Calculations on Ga$_2$SiSe (I$\bar{4}$2d, tetragonal) with r2SCAN+rVV10 (remark: the crystal is unstable) yield an exothermicity of the O$_2$ uptake reaction of 9.33 eV per molecule.